Simulation summary

1. (0001)-oriented MgMnO3 surface (space group R-3, no. 148): r2SCAN+U+rVV10 surface χ (semilocal DFT) 3.30 eV, VBM depth below vacuum (semi-local functional) 5.92 eV
2. B6O(0001) (R-3m)/MoS2(0001) (P6_3/mmc) heterointerface: r2SCAN+rVV10 with HSE06 band edges valence-band edge of B6O above that of MoS2 -2.20 eV, conduction-band edge of B6O above that of MoS2 -0.84 eV